Simulation summary

TaN (space group P-62m), N 1s core level by hybrid DFT (HSE06) → core-level binding energy referenced to the Fermi level 397.75 eV
β-tungsten diphosphide, P 2p core electrons, reference: CoP, in space group 62 by DFT (r2SCAN) → core-level binding energy referenced to the Fermi level 129.09 eV, core-level ΔE_b -0.41 eV, initial-state shift -0.66 eV, BE shift due to core-hole screening 0.24 eV
ordered NiGe0.5Si0.5 (space group P21/m), Ni 2p core electrons, reference: NiAl, in space group 221 by DFT (r2SCAN) → core-level binding energy referenced to the Fermi level 853.33 eV, core-level ΔE_b 0.53 eV, initial-state shift 0.53 eV, BE shift due to core-hole screening 0.00 eV
Pd2SbY (space group Fm-3m), Sb 3d core electrons, reference: antimony, in space group 166 by DFT (r2SCAN) → core-level binding energy referenced to the Fermi level 528.18 eV, core-level ΔE_b -0.02 eV, initial-state shift -0.17 eV, BE shift due to core-hole screening 0.15 eV
Au7Ge4La3 (space group C2/m), Au 4f core electrons, reference: gold, in space group 225 by DFT (r2SCAN) → core-level binding energy referenced to the Fermi level 84.46 eV, core-level ΔE_b 0.46 eV, initial-state shift 0.48 eV, BE shift due to core-hole screening -0.02 eV